With DFT-r2SCAN, we obtain for tetragonal B2Mg2Rh5Si (P4/mbm) a convex hull distance ΔE_hull of 0.0 meV/atom, an atomisation energy per atom of 5.52 eV/atom, a D(E_F) of 0.18 per eV per atom, a band-structure Sommerfeld coefficient γ_band of 4.3 mJ/(mol K²) and a theoretical density of 8.23 g cm⁻³.
With DFT-r2SCAN, we obtain for tetragonal Sc-Pt-In compound ScPt2In7 (I4/mmm) a convex hull distance ΔE_hull of 0.0 meV/atom, an atomisation energy per atom of 3.75 eV/atom, a D(E_F) of 0.29 per eV per atom, a band-structure Sommerfeld coefficient γ_band of 6.9 mJ/(mol K²), a theoretical density of 9.29 g cm⁻³ and a formation energy with SOC of -0.520 eV/atom.
With DFT-r2SCAN, we obtain for Y12Ru6Bi (Im-3) a convex hull distance ΔE_hull of 69 meV/atom, an atomisation energy per atom of 5.06 eV/atom, a D(E_F) of 0.78 per eV per atom, a band-structure Sommerfeld coefficient γ_band of 35.0 mJ/(mol K²), a theoretical density of 6.44 g cm⁻³ and a formation energy with SOC of -0.341 eV/atom.
Calculations on Ti5AgSb3 (P63/mcm) with DFT-r2SCAN yield a convex hull distance ΔE_hull of 24 meV/atom, an atomisation energy per atom of 4.24 eV/atom, a D(E_F) of 0.58 per eV per atom, a band-structure Sommerfeld coefficient γ_band of 12.42 mJ/(mol K²), a theoretical density of 7.18 g cm⁻³ and a formation energy with SOC of -0.474 eV/atom.
Calculations on La2MgAg (P4/mmm) with DFT-r2SCAN yield a convex hull distance ΔE_hull of 19 meV/atom, an atomisation energy per atom of 3.30 eV/atom, a D(E_F) of 0.88 per eV per atom, a band-structure Sommerfeld coefficient γ_band of 8.32 mJ/(mol K²) and a theoretical density of 5.77 g cm⁻³.
Calculations on triclinic strontium lutetium rhenium oxide (Sr2LuReO6) (P-1) with DFT-r2SCAN yield a convex hull distance ΔE_hull of 6 meV/atom, an atomisation energy per atom of 6.16 eV/atom, a D(E_F) of 0.23 per eV per atom, a band-structure Sommerfeld coefficient γ_band of 5.5 mJ/(mol K²), a theoretical density of 7.78 g cm⁻³ and a formation energy with SOC of -2.909 eV/atom.
With DFT-r2SCAN, we obtain for SmCo2Si2 (I4/mmm) a convex hull distance ΔE_hull of 0.0 meV/atom, a D(E_F) of 0.46 per eV per atom, a band-structure Sommerfeld coefficient γ_band of 5.40 mJ/(mol K²) and a theoretical density of 7.23 g cm⁻³.
Calculations on tetragonal ordered Mg7In0.5Al0.5 (P4/mmm) with DFT-r2SCAN yield a convex hull distance ΔE_hull of 18 meV/atom, an atomisation energy per atom of 1.88 eV/atom, a D(E_F) of 0.40 per eV per atom, a band-structure Sommerfeld coefficient γ_band of 7.52 mJ/(mol K²) and a theoretical density of 2.27 g cm⁻³.
With DFT-r2SCAN, we obtain for tetragonal praseodymium ruthenium germanide (Pr2Ru3Ge5) (P4/mnc) a convex hull distance ΔE_hull of 0.0 meV/atom, a D(E_F) of 0.31 per eV per atom, a band-structure Sommerfeld coefficient γ_band of 7.3 mJ/(mol K²) and a theoretical density of 8.67 g cm⁻³.
Calculations on cubic strontium gallium technetium oxide (Sr2GaTcO6) (Fm-3m) with DFT-r2SCAN yield a convex hull distance ΔE_hull of 10 meV/atom, an atomisation energy per atom of 5.42 eV/atom, a D(E_F) of 0.30 per eV per atom, a band-structure Sommerfeld coefficient γ_band of 7.1 mJ/(mol K²) and a theoretical density of 6.10 g cm⁻³.
Calculations on tetragonal yttrium copper gallium germanide (Y2Cu4Ga3Ge) (P-4m2) with DFT-r2SCAN yield a convex hull distance ΔE_hull of 52 meV/atom, an atomisation energy per atom of 4.10 eV/atom, a D(E_F) of 0.40 per eV per atom, a band-structure Sommerfeld coefficient γ_band of 9.4 mJ/(mol K²) and a theoretical density of 7.06 g cm⁻³.
Calculations on tetragonal Co-Pt-Cu-Au compound Co2Pt4CuAu (P4mm) with DFT-r2SCAN yield a convex hull distance ΔE_hull of 44 meV/atom, an atomisation energy per atom of 5.03 eV/atom, a D(E_F) of 0.72 per eV per atom, a band-structure Sommerfeld coefficient γ_band of 13.60 mJ/(mol K²), a theoretical density of 17.01 g cm⁻³ and a formation energy with SOC of -0.087 eV/atom.
Calculations on orthorhombic Ag-Au-In compound Ag3AuIn (Pnma) with DFT-r2SCAN yield a convex hull distance ΔE_hull of 44 meV/atom, an atomisation energy per atom of 2.96 eV/atom, a D(E_F) of 0.32 per eV per atom, a band-structure Sommerfeld coefficient γ_band of 3.75 mJ/(mol K²), a theoretical density of 11.54 g cm⁻³ and a formation energy with SOC of -0.075 eV/atom.
With DFT-r2SCAN, we obtain for orthorhombic palladium copper selenide (Pd6CuSe2) (Fmmm) a convex hull distance ΔE_hull of 98 meV/atom, an atomisation energy per atom of 3.85 eV/atom, a D(E_F) of 0.38 per eV per atom, a band-structure Sommerfeld coefficient γ_band of 8.01 mJ/(mol K²) and a theoretical density of 10.37 g cm⁻³.
With r²SCAN+rVV10, we obtain for monoclinic Po3Sc2 (C2/m) a convex hull distance ΔE_hull of 0.0 meV/atom, an atomisation energy per atom of 4.26 eV/atom, a D(E_F) of 0.02 per eV per atom, a band-structure Sommerfeld coefficient γ_band of 0.25 mJ/(mol K²), a theoretical density of 7.47 g cm⁻³ and a formation energy with SOC of -1.001 eV/atom.
Calculations on YNiBi2 (P4/nmm) with DFT-r2SCAN yield a convex hull distance ΔE_hull of 63 meV/atom, an atomisation energy per atom of 3.84 eV/atom, a D(E_F) of 0.54 per eV per atom, a band-structure Sommerfeld coefficient γ_band of 5.08 mJ/(mol K²), a theoretical density of 9.76 g cm⁻³ and a formation energy with SOC of -0.470 eV/atom.